Calculated properties

LaRe2Ga2C (P4/mmm, tetragonal) was studied in DFT-r2SCAN, where its density equals 11.14 g/cm³, its energy above competing phases equals 94 meV/atom and its states at Fermi level equals 0.43 per eV per atom.
TaSe4 (Cccm, orthorhombic) was studied in DFT-r2SCAN, where its density equals 6.21 g/cm³, its energy above competing phases equals 65 meV/atom, its cohesive energy equals 4.15 eV/atom and its states at Fermi level equals 0.32 per eV per atom.
β-SbO2 (C2/c) was studied in r²SCAN+D3, where its density equals 6.71 g/cm³ and its energy above competing phases equals -91 meV/atom. As measured, SbO2 (phase not stated) has a density of 6.641 g/cm³ (powder, specific gravity, heated at 740-830 C for 21 h).
CuAuGa8 (Cmmm, orthorhombic) was studied in DFT-r2SCAN, where its density equals 7.42 g/cm³, its energy above competing phases equals 73 meV/atom, its cohesive energy equals 3.03 eV/atom and its states at Fermi level equals 0.29 per eV per atom.
Within r²SCAN+U, Li2NiAlO4 (P2/m, monoclinic) is found to have a density of 4.14 g/cm³ and an energy above competing phases of -2 meV/atom.
Within DFT-PBE, CsNaSe (P63/mmc) is found to have a density of 3.54 g/cm³, an energy above competing phases of 58 meV/atom and a cohesive energy of 2.53 eV/atom.
Within DFT-r2SCAN, MgSeO4 (magnesium selenate) (Pnma, orthorhombic) is found to have a density of 3.73 g/cm³, an energy above competing phases of -68 meV/atom and a cohesive energy of 4.17 eV/atom.
BeAl2VO6 (P212121, orthorhombic) was studied in r²SCAN+U, where its density equals 4.03 g/cm³ and its energy above competing phases equals 9 meV/atom.
Within DFT-r2SCAN, CaNi (Cmcm, orthorhombic) is found to have a density of 3.75 g/cm³, a cohesive energy of 3.44 eV/atom and a states at Fermi level of 0.499 per eV per atom.
Within DFT-PBEsol, alpha-elemental gallium (-1% [100] uniaxial strain) is found to have a density of 6.080 g/cm³, a mean distance to the nearest neighbour of 2.478 Å, a shortest distance from Ga to its first shell of neighbours of 2.478 Å, a longest distance from Ga to its first shell of neighbours of 2.762 Å and a mean transverse strain of 0.384 %. Experiment gives unstrained Ga (orthorhombic, Cmce) a density of 5.904 g/cm³.
Within r²SCAN+rVV10, Ti2SeS3 (P3m1, trigonal) is found to have a density of 3.75 g/cm³, an energy above competing phases of 1 meV/atom, a cohesive energy of 5.09 eV/atom and a states at Fermi level of 0.12 per eV per atom.
Within DFT-PBE, K2LiVO4 (C2/m, monoclinic) is found to have a density of 2.62 g/cm³, an energy above competing phases of -25 meV/atom and a cohesive energy of 4.92 eV/atom.
trigonal antimony(III) iodide was studied in rev-vdW-DF2, where its density equals 5.07 g/cm³ and its energy above competing phases equals -125 meV/atom. As measured, it has a density of 4.917 g/cm³ (hexagonal, 290 K).
Within rev-vdW-DF2, K2ZnF4 (I4/mmm) is found to have a density of 3.35 g/cm³ and an energy above competing phases of -3 meV/atom.
NaPbP (P63/mmc) was studied in DFT-r2SCAN, where its density equals 6.19 g/cm³, its energy above competing phases equals 244 meV/atom, its cohesive energy equals 2.53 eV/atom and its states at Fermi level equals 0.09 per eV per atom.
SrTa4O11 (Cmmm, orthorhombic) was studied in DFT-r2SCAN, where its density equals 7.47 g/cm³, its energy above competing phases equals 38 meV/atom and its cohesive energy equals 7.24 eV/atom.